Calculated properties

DFT (r2SCAN) predicts that Pb2AlTaO6 [Fm-3m] (at 4.5 GPa) has a lowest optical phonon at the zone centre (negative if imaginary) of 50.57 cm⁻¹.

DFT (r2SCAN) predicts that Sc10Sn4N3 [I4/mmm] has a plasma frequency of 2.53 eV, a rms Fermi velocity of 2.74 ×10⁵ m/s, a resistivity times mean free path of 22.3 ×10⁻¹⁶ Ω m², a lowest plasma frequency of 1.52 eV, a highest plasma frequency of 2.91 eV and a resistivity times mean free path along best axis of 17.3 ×10⁻¹⁶ Ω m².

r²SCAN+U gives monoclinic TiFeLaCaO6 [Pc] a net moment of 0.00 μB per atom.

DFT (r2SCAN) gives tetragonal Ni2SmP2 [I4/mmm] an absorption of a small sphere in water (400 to 700 nm) of 17 μm²/μm³ and an absorption of a small sphere in water (700 to 1350 nm) of 6.1 μm²/μm³.

DFT (r2SCAN) predicts that Zr6CoS2 [Pnnm] has a plasma frequency of 2.55 eV, a rms Fermi velocity of 2.38 ×10⁵ m/s, a resistivity times mean free path of 20.6 ×10⁻¹⁶ Ω m², a lowest plasma frequency of 1.18 eV, a highest plasma frequency of 4.02 eV and a resistivity times mean free path along best axis of 9.34 ×10⁻¹⁶ Ω m².

hybrid DFT (HSE06) gives SrCa(O2)2 [C2] a calculated least direct gap of 5.60 eV.

hybrid DFT (HSE06) predicts that monoclinic IrBiBr6 [C2] has a calculated band gap of 2.56 eV.

r²SCAN with spin–orbit coupling predicts that holes in L-SbOF [Pnma] has a Seebeck coefficient at 600 K (doping 1e+18 per cm³) of 626 μV/K, a Seebeck coefficient at 600 K (doping 1e+19 per cm³) of 428 μV/K, a Seebeck coefficient at 600 K (doping 1e+20 per cm³) of 234 μV/K and a Seebeck coefficient at 600 K (doping 1e+21 per cm³) of 77 μV/K.

DFT (r2SCAN) gives tetragonal Au4Ag2Sr [I4/mmm] (remark: metallic, and in good metals electrons carry most of the heat) a bulk over shear modulus of 3.81, a longitudinal sound speed of 3.15 km/s, a transverse sound speed of 1.39 km/s, a mean sound speed of 1.57 km/s, a Debye temperature of 171 K and a minimum lattice thermal conductivity of 0.44 W/(m K).

DFT (PBEsol) predicts that tetragonal Sr2FrF5 [I4/mmm] has a volume of 20.2 Å³ per atom.

hybrid DFT (HSE06) gives rhombohedral PdZnF6 [R-3] a calculated least direct gap of 3.87 eV.

DFT (r2SCAN) predicts that Cu2ZnGa2S5 [Cm] (+1.2% biaxial strain in the (010) plane) has a lattice constant a of 19.73 Å, a lattice constant b of 3.714 Å, a lattice constant c of 5.419 Å, a density of 4.282 g/cm³, a mean distance to the nearest neighbour of 2.289 Å and a shortest distance from Ga to its first shell of neighbours of 2.267 Å.

DFT (r2SCAN) gives orthorhombic AlAu5Mg2 [Pbam] an energy of formation of -0.47 eV per atom.

DFT (r2SCAN) predicts that cubic NiCoMnSb [F-43m] has a net moment of 1.51 μB per atom.

DFT (r2SCAN) gives a neutral vacancy on the Mg sublattice (site 3 of 5) in tetragonal GaInMg14 [P4/mmm] (64-atom supercell, elemental reference states) (remark: doubtful) a defect formation energy of 0.52 eV.

hybrid DFT (HSE06) gives tetragonal Zn2RuNb [P4/mmm] a lowest optical phonon at the zone centre (negative if imaginary) of 104.7 cm⁻¹.

DFT (r2SCAN) predicts that the (0001) surface of hexagonal AlCuY [P-62m] (outermost layer Cu2Al3, subsurface Y3Cu and, on the other side, outermost layer Y3Cu, subsurface Cu2Al3) has a mean surface energy of 1.58 J/m² and a mean tensile surface stress averaged over directions of 0.8 N/m.

DFT (r2SCAN) predicts that anti-ThCr2Si2-type BiCe2O2 [I4/mmm] has a permittivity at 633 nm (ε1) of 4.1 and a permittivity at 633 nm (ε2) of 4.8.

DFT (r2SCAN) predicts that TiTa4W3 [Pmmm] has a shear modulus of 79 GPa and a Young's modulus of 212 GPa.

DFT (PBEsol) predicts that a B atom occupying a C lattice site (site 3 of 3) in rhombohedral Ta6C3N [R3] (1 of 12 replaced) has a substitution energy of 0.44 eV.

DFT (r2SCAN) predicts that a random alloy of Ga1.5Sb0.5O3 [C2/m] (remark: The cell didn't keep the structure that is given, since its atoms moved up to 1.4 Å from their sites, so its values are those of a distorted form) has a mixing energy of 78.1 meV/atom, an interaction parameter of 1.042 eV per shared site, a density of 5.96 g/cm³ and a volume above Vegard's law of 0.9 %.

r²SCAN+rVV10 predicts that a neutral Al antisite on the Ir site in orthorhombic Al2CuIr [Cmme] (cell size N_atoms = 32) has a density of states within about 0.4 eV of the Fermi level of 0.226 states/eV per atom.

DFT (PBEsol) gives orthorhombic NiCoCr4B4 [Pmmn] (superlattice with 2/2 periodicity) an energy of formation of -0.44 eV per atom.

r²SCAN+rVV10 gives La4BiAs2Se [P2/m] a unscreened plasma energy of free electrons of 3.10 eV, a least unscreened plasma energy over polarisations of 3.05 eV, a lowest plasmon of 0.92 eV, a width of clear window above plasmon of 0.13 eV, a sunlight absorbed by an opaque piece of 67 % and a daylight through a 10 nm film of 48 %.